First-principles data

Task: estimate the DFT-r2SCAN result for GaIr$_7$ (Fm$\bar{3}$m, cubic).
Answer: density of states at the Fermi level with spin-orbit coupling 0.76 per eV per atom

Q: What does DFT-r2SCAN give for S$_4$Sc$_2$Sr (Pnma, orthorhombic)?
A: The heat capacity per unit mass at 300 K is 0.529 J/(g K).

Q: What does DFT-r2SCAN give for Al$_4$Cu$_{15}$Si (P4/mmm, tetragonal)?
A: The density of states at the Fermi energy is 0.26 per eV per atom.

Q: What does r²SCAN+rVV10 give for BiO$_7$Sn$_2$Y (Imma, orthorhombic)?
A: The incompressibility is 185 GPa.

Q: What does DFT-r2SCAN give for NaPt$_2$S$_3$ (P6$_3$mc, hexagonal)?
A: The d$_{NN}$(Pt–S) is 2.33 Å and the d$_{NN}$(Na–S) is 2.94 Å.

Task: estimate the DFT-r2SCAN result for In migration by the interstitial mechanism in ZrO2 (monoclinic, charge +3) (remark: this method missed its lab check).
Answer: E$_m$ in the ($\bar{1}$ 0 2) plane 2.17 eV

Q: What does the study of a defect (r²SCAN, along one configuration coordinate) give for a substitutional Hg impurity at the Al site in aluminum nitride (AlN)?
A: The full width at half height of the defect luminescence band at 300 K is 0.46 eV and the defect Huang-Rhys factor S is 5.2.

Task: estimate the r²SCAN+rVV10 result for At$_4$Na$_3$Tl (Cmmm, orthorhombic).
Answer: thallium 6s occupation number per atom 2.0, occupied Tl 6s band center relative to the valence band maximum -4.15 eV, thallium 6p occupation number per atom 1.1, occupied Tl 6p band center relative to the valence band maximum -3.11 eV, astatine 6p occupation number per atom 5.5 and occupied At 6p band center relative to the valence band maximum -1.49 eV

Task: estimate the PBEsol+DMFT result for GeMn$_2$Rh$_3$ (Cmmm, orthorhombic).
Answer: largest lasting magnetic moment of any d shell in the paramagnetic regime 3.962 Bohr magnetons and maximum instantaneous local moment of a d shell 4.063 Bohr magnetons

Task: estimate the r²SCAN+SOC result for Bi$_2$CsHg$_2$Rb (P4mm, tetragonal).
Answer: average DOS within approximately ±0.2 eV of the Fermi level 0.260 states/eV per atom

Task: estimate the r²SCAN with HSE06 band edges result for an O interstitial in zircon-type bismuth vanadate (at the defect's most favorable μ limit).
Answer: E$_{form}$ at the VBM (q = +1) 1.63 eV, E$_{form}$ at the VBM (q = 0) 2.37 eV and E$_{form}$ at the VBM (q = -2) 6.15 eV

Q: What does r²SCAN+rVV10 give for LaMnSe$_3$ (P2$_1$/c, monoclinic)?
A: The calculated band gap is 0.20 eV.

Task: estimate the r²SCAN+rVV10 result for Ba$_6$Cl$_3$PSe$_2$ (C2/m, monoclinic).
Answer: d$_{NN}$(Ba–P) 3.13 Å, d$_{NN}$(Ba–Se) 3.22 Å and d$_{NN}$(Ba–Cl) 3.24 Å

Task: estimate the anisotropic Eliashberg theory in r²SCAN result for ErTl (Cmcm, orthorhombic).
Answer: anisotropic Eliashberg T$_c$ (r2SCAN) 0.4 K

Task: estimate the DFT-r2SCAN result for Ga$_4$GePt$_3$Sr$_2$ (P$\bar{4}$m2, tetragonal).
Answer: imaginary part of the interband dielectric function at 3 eV 6.6 and imaginary part of the interband dielectric function at 5 eV 6.2

Task: estimate the rSCAN result for HfP$_6$Y$_4$Zr (Cmmm, orthorhombic).
Answer: average DOS within approximately ±0.4 eV of the Fermi level 0.253 states/eV per atom

Task: estimate the PET-OMat-S (machine-learned potential) result for HfMoN$_4$Zr$_2$ (P2/m, monoclinic) (remark: without LO-TO splitting).
Answer: highest phonon wavenumber at q = 0 (without LO–TO splitting) 530 cm⁻¹

Task: estimate the r²SCAN+rVV10 result for cubic NiMnSb(111) on hexagonal WS$_2$(0001).
Answer: shortest distance across the interface 2.41 Å and interfacial dipole energy -0.93 eV

Task: estimate the DFT-r2SCAN result for Rh$_4$Ti$_5$W (P4/mmm, tetragonal).
Answer: wavelength at the reflectance minimum 460 nm and reflectance at the dip 46 %

Task: estimate the DFT-r2SCAN result for InAl4N5 (Imm2) (remark: without LO-TO splitting).
Answer: highest phonon wavenumber at q = 0 (without LO–TO splitting) 789 cm⁻¹

Q: What does r²SCAN + SOC give for electron transport in AsBa$_2$MgSb (Cmc2$_1$, orthorhombic)?
A: The maximum PF/τ at 300 K with a Seebeck coefficient of at least 100 μV/K in magnitude is 3.4 ×10¹⁰ W/(m K² s) and the maximum PF/τ at 600 K with a Seebeck coefficient of at least 100 μV/K in magnitude is 11 ×10¹⁰ W/(m K² s).

Q: What does r²SCAN+rVV10 shifted to the HSE06 gap give for Rb3PrBi2Se6 (C2/m) (remark: 4f levels left out)?
A: The calculated absorption edge offset above E$_g$ is 0.36 eV, the direct optical absorption onset E$_{onset}$ at 10 μm⁻¹ is 3.01 eV, the α$_{direct}$ at λ = 589 nm is 0.00 per μm and the ideal solar cell efficiency for a 0.5 μm thick absorber with direct absorption only is 5.1 %.

Q: What does DFT-r2SCAN give for ordered YIn$_{0.75}$Ga$_{0.25}$ (P4/mmm, tetragonal)?
A: The density of states at the Fermi energy is 0.47 per eV per atom.

Q: What does r²SCAN and HSE06 give for Eu7Cl2F12 (P-6)?
A: The ν of the strongest IR band is 220 cm⁻¹, the maximum IR mode intensity is 1060 km/mol, the sum of IR intensities is 4393 km/mol and the highest LO frequency of the IR-active modes is 383 cm⁻¹.